Formula	Symmetry	System	Theory	Remark	Result
tetragonal Co<sub>4</sub>TaSc<sub>3</sub>	P4/mmm	neutral antisite Ta on the Co sublattice (8-fold site), 32 atoms per supercell	r2SCAN	-	average outward relaxation of the first-neighbor shell around the defect 0.092 Å; displacement d<sub>max</sub> of the most displaced host atom 0.108 Å
monoclinic PuMgRbTe<sub>3</sub>	P2<sub>1</sub>/m	-	r2SCAN+rVV10	-	abs(m<sub>spin</sub>) on Pu (SOC) 4.76 μ_B
orthorhombic Co<sub>5</sub>Mg<sub>2</sub>B<sub>4</sub>	Pbam	-	r2SCAN	-	shear elastic modulus 124 GPa; Young's modulus E 310 GPa
monoclinic Ba<sub>2</sub>P<sub>3</sub>	P2<sub>1</sub>/c	-	r2SCAN+rVV10	-	∂E<sub>g</sub>/∂p -49.4 meV/GPa; theoretical change in band gap per unit volumetric strain 1.91 eV; theoretical rate of change of the minimum vertical gap with the natural logarithm of volume 1.17 eV; bulk modulus 38.8 GPa
cubic K<sub>2</sub>Ni<sub>2</sub>S<sub>3</sub>O<sub>12</sub>	P2<sub>1</sub>3	-	r2SCAN+U	-	energy separation to the next valence band of the same spin 0.00 eV
Ruddlesden–Popper Ru<sub>3</sub>Sr<sub>4</sub>O<sub>10</sub>	Cmce	-	HSE06	-	theoretical band gap 0.0 eV
In4PBi3	P-43m	-	PBEsol	-	lowest ω<sub>opt</sub>(Γ) (< 0 if imaginary) 24.68 1/cm
leningradite (V<sub>2</sub>Cu<sub>3</sub>PbO<sub>8</sub>Cl<sub>2</sub>)	-	-	r2SCAN	-	phonon cut-off frequency ν<sub>max</sub> 923 1/cm; highest zone-centre LO frequency 923 1/cm; average phonon frequency 328 1/cm; θ<sub>D</sub> (from mean phonon frequency) 628 K; largest phonon band gap 214 1/cm; zero-point energy 60.9 meV/atom
tetragonal IrRh<sub>2</sub>Ta	P4/mmm	-	r2SCAN	-	second-order elastic constant C<sub>11</sub> 491 GPa; second-order elastic constant C<sub>12</sub> 230 GPa; second-order elastic constant C<sub>13</sub> 209 GPa; second-order elastic constant C<sub>33</sub> 493 GPa; second-order elastic constant C<sub>44</sub> 223 GPa; second-order elastic constant C<sub>66</sub> 231 GPa
orthorhombic CrHPO<sub>3</sub>·2H<sub>2</sub>O	P2<sub>1</sub>2<sub>1</sub>2<sub>1</sub>	-	r2SCAN+U	-	magnetic moment per atom 0.0 Bohr magnetons per atom
orthorhombic GdLiO<sub>2</sub>	Pnma	-	r2SCAN and HSE06	-	frequency of the strongest IR mode 227 1/cm; highest infrared intensity among the vibrational modes 872 km/mol; total infrared intensity 2947 km/mol; ω<sub>LO</sub>,max 703 1/cm
Cs2Pt4SeS5	Cm	-	HSE06	doubtful: two programs disagree under PBEsol	hole effective mass (harmonic mean over directions) 1.691 mₑ